With PET-OMAD-S (machine-learned potential), we obtain for TiNb₂VN₄ (Pmm2) a minimum optical phonon frequency ω_min at the Γ point (imaginary modes negative) of 201.1 cm-1.
With PET-OMat-S (machine-learned potential), we obtain for Ag₂HgSiSe₃Te (Cm) (ε_biax = +0.75% in the (001) plane) a minimum optical phonon frequency ω_min at the Γ point (imaginary modes negative) of 20.90 cm-1.
Calculations on Ge₅SnS₅Te (P3m1) (ε_biax = -2.4% in the (0001) plane) with r2SCAN+rVV10 (remark: doubtful: it relaxed to a cell whose proportions differ from the given one's by over 8%) yield a minimum optical phonon frequency ω_min at the Γ point (imaginary modes negative) of 15.52 cm-1.
With r2SCAN, we obtain for BeCdSe₂ (Cm) (pressure: 1.5 GPa) a minimum optical phonon frequency ω_min at the Γ point (imaginary modes negative) of 37.62 cm-1, an orientationally averaged electronic relative permittivity εr,∞ of 6.164 and a directionally averaged long-wavelength refractive index of 2.483.